Calculated properties

* cubic AsRhTi [No. 216]: r2SCAN unit cell volume 200.8 Å³, number of formula units Z 4
* In4GaAlN6 [Cm]: GFN1-xTB (tight binding) unit-cell volume (Z = 2) 374.0 Å³, volume per atom 15.58 Å³
* Y2ZnIn [P4/mmm]: PET-MAD-S 1.6 (machine-learned potential) cell volume V (Z = 1) 98.29 Å³
* tetragonal H$_4$Na$_2$Pt [No. 123]: r2SCANh unit-cell volume (Z = 1) 88.48 Å³, volume per atom 12.64 Å³
* monoclinic As$_4$Se$_5$ [No. 11]: MACE-MPA-0+D3(BJ) (machine-learned potential) cell volume 503.9 Å³, number of formula units Z 2, volume per atom 28.00 Å³
* tetragonal As$_4$Cd$_2$GeSn [No. 121]: HSEsol unit-cell volume 415.6 Å³, number of formula units Z 2
* tetragonal NaTaO3 [P4/mbm]: PBE unit cell volume 120.4 Å³, number of atoms in the cell 10
* triclinic As$_5$P$_3$Ta$_4$ [No. 1]: r2SCAN unit-cell volume 206.9 Å³, number of formula units Z 1, volume per atom 17.24 Å³
* orthorhombic AlAs$_3$GaIn [No. 20]: r2SCAN unit-cell volume 589.0 Å³, number of atoms in the cell 24
* SnNb2(CP3O12)(PO4)3 [R3]: r2SCANh volume of the conventional unit cell (hexagonal axes, 102 atoms) 1347 Å³
* CAl4Cl6O [R3m]: r2SCAN+D3(BJ) conventional cell volume (hexagonal axes, Z = 3) 941.6 Å³
* skutterudite BaFe$_4$Sb$_{12}$: r2SCAN unit-cell volume 792.5 Å³, number of formula units Z 2, volume per atom 23.31 Å³
* AlB2-type B$_2$Be: r2SCAN cell volume 21.39 Å³, number of atoms in the cell 3
* monoclinic Ag$_3$Bi$_2$NaNi$_4$O$_{24}$V$_6$ [No. 15]: r2SCAN+U volume of the conventional unit cell (160 atoms) 1934 Å³
* trigonal Li$_2$Nb$_2$SSe$_3$ [No. 156]: LDA volume of the conventional unit cell 132.6 Å³, number of formula units Z 1
* orthorhombic Bi$_3$Ga$_2$Mg$_3$ [No. 69]: BEEF-vdW cell volume V (32 atoms) 839.4 Å³
* Al2GeVO6 [R-3]: r2SCAN cell volume (hexagonal axes) 558.6 Å³, number of atoms in the cell 60, volume per atom 9.310 Å³
* monoclinic AlCdCsP$_2$ [No. 12]: r2SCAN unit cell volume (20 atoms) 568.6 Å³
* InGa3S6 [P21]: r2SCAN+rVV10 cell volume V 1345 Å³, number of formula units Z 6
* LiH2N [Pccn]: PBE+D3 unit-cell volume 114.7 Å³, number of atoms in the cell 16
* trigonal CaGeO$_6$Se [No. 149]: PBEsol conventional cell volume (9 atoms) 105.0 Å³
* monoclinic Ag$_3$BaO$_6$Pb$_2$ [No. 12]: SOGGA unit-cell volume 371.3 Å³, number of atoms in the cell 24, volume per atom 15.47 Å³
* orthorhombic As$_2$SnZn [No. 25]: r2SCAN volume of the conventional unit cell (4 atoms) 101.0 Å³, volume per atom 25.25 Å³
* triclinic AlO$_3$Ti [No. 2]: r2SCAN conventional cell volume 95.30 Å³, number of atoms in the cell 10